At the r²SCAN level, Ca2Ir4GeP3 (P-4m2) shows a colour CIELAB (L*) of 75, a colour CIELAB (a*) of 0.00, a colour CIELAB (b*) of 9 and a colour CIELAB (C*) of 9.